DFT results

compound & space group & system & method & remark & result \\
\hline
ZrSn$_3$S$_8$ & R$\bar{3}$m & -0.8% uniaxial deformation along [0001] & PET-OMat-S (machine-learned potential) & - & lowest zone-centre optic mode frequency (negative when imaginary) 14.87 1/cm \\
K$_3$Nb$_3$V$_2$O$_{14}$ & P$\bar{3}$m1 & - & r2SCAN+rVV10 & - & K$_0$ 57 GPa \\
Mg2TiHfO6 & R3 & on the lattice of Mg2TiGeO6 & PBEsol0 & - & theoretical E$_g$ (direct) 6.478 eV \\
ordered In$_{0.5}$Al$_{0.5}$P & Pmc2$_1$ & $\mathrm{Al_{In}}^{0}$ center, supercell of 32 atoms & PBEsol & - & mean outward relaxation of the nearest neighbours around the defect -0.138 angstrom; largest atomic shift in the host crystal 0.141 angstrom \\
AgBrCl & I4/mmm & - & HSE06 & - & theoretical minimum direct band gap 2.19 eV \\
Ti$_2$B$_2$H$_3$ & R$\bar{3}$m & - & r2SCAN & - & modulus of rigidity (G) 155 GPa; Young's modulus E 375 GPa \\
ScNi$_3$ & P6$_3$/mmc & - & r2SCAN & the magnetic order is undecided & magnetization M 0.13 μB/atom \\
CuAlSeS & Pmc2$_1$ & - & r2SCAN+rVV10 & - & mass per unit volume 4.26 g/cm3; formation energy with respect to competing phases 26 meV/atom; E$_{coh}$ 4.24 eV/atom \\